Calculated properties

Mg2Al3Si2 (C2/m)
functional: r2SCAN meta-GGA
electric field gradient Vzz at Mg: -0.57 ×10²¹ V/m²
Mg quadrupolar asymmetry parameter ηQ: 0.23
absolute value of the nuclear quadrupole coupling constant of magnesium: 2.73 MHz
frequency of the uppermost Mg NQR line: 0.809 MHz
electric field gradient Vzz at Si: 0.82 ×10²¹ V/m²
Si quadrupolar asymmetry parameter ηQ: 0.23

ScSbS₃ (P2₁/m), at a temperature of 600 K
functional: r2SCAN+rVV10
frequency at 50% cumulative lattice thermal conductivity: 40 cm⁻¹
frequency at 90% cumulative lattice thermal conductivity: 130 cm⁻¹

Hf₄MoGe₃ (I4/mcm)
functional: r2SCAN meta-GGA
formation energy: -0.64 eV atom⁻¹

Rb₂Ni₃F₈ (C2/m)
functional: r2SCAN+U
energy above hull (E_hull): 57 meV/atom
density: 4.02 g/cm3

SrCaIrGa (R3m)
functional: r2SCAN+rVV10
real part of the dielectric constant at a wavelength of 633 nm: 0.07
ε″(633 nm): 11

Er₂Zn(SO₄)₂(TeO₃)₂ (P1̄)
functional: r2SCAN meta-GGA
conduction-band effective mass at 5° from [111̄]: 1.2 m_e
conduction-band effective mass at 24° from [11̄1]: 4.8 m_e
conduction-band effective mass at 4° from [11̄1̄]: 15 m_e

CoPt₃ (P6̄m2)
functional: r2SCAN meta-GGA
ε2^inter(3 eV): 14
ε2^inter(5 eV): 5.6

Na₂CaPuF₈ (I4̄m2)
functional: r2SCAN shifted to the HSE06 gap
refractive index for 589 nm light polarised normal to the c axis: 1.51
refractive index nc at 589 nm: 1.52

Y3FePd12 (P4/mmm)
functional: r2SCAN meta-GGA
formation energy: -0.68 eV atom⁻¹

Ag3(PF6)F2 (C222), electrons
functional: HSE06 with spin–orbit coupling
S at carrier concentration 1e+18 cm⁻³ and T = 600 K: -549 uV/K
S at carrier concentration 1e+19 cm⁻³ and T = 600 K: -352 uV/K
S at carrier concentration 1e+20 cm⁻³ and T = 600 K: -168 uV/K
S at carrier concentration 1e+21 cm⁻³ and T = 600 K: -43 uV/K

Ca₂SnO₄ (calcium orthostannate) (Pbam), P = 9 GPa
functional: RS-DDH
calculated Eg^dir: 5.817 eV
measured: Ca2SnO4 (Pbam) at ambient pressure: band gap 5.05 eV

Mg(0001)/CaAl₄O₇(111̄) interface
functional: r2SCAN+rVV10 with HSE06 band edges
remark: this method failed a lab check: a barrier's change between two metals on one substrate
ΦBn: 1.26 eV
ΦBp: 4.62 eV

MgV₂S₆ (C2/m), biaxially strained by -1.5% in the (001) plane
functional: DFT (PBEsol)
remark: doubtful
mean clamped-ion dielectric constant: 11.27
directionally averaged long-wavelength refractive index: 3.357

TiNbC₂(101̄4) surface (R3̄m)
functional: r2SCAN meta-GGA
work function: 3.83 eV

Sc₅Ru₄Rh (P4/mmm)
functional: r2SCAN meta-GGA
bulk modulus B: 152 GPa

PrVGe3 (P63/mmc)
functional: r2SCAN meta-GGA
antiferromagnetic ordering temperature in the absence of 4f moments: 695 K
MFA critical temperature neglecting the 4f magnetic moments: 1090 K
spin-wave bandwidth: 433 meV
highest magnon speed: 130 km/s